Simulation summary

BaNdO4B (space group R32); r2SCAN; cell volume (hexagonal axes, Z = 9): 963.3 Å³
Al7Au3Ho (space group R-3c); r2SCAN; cell volume (hexagonal axes): 1172 Å³; number of formula units Z: 6; volume per atom: 17.75 Å³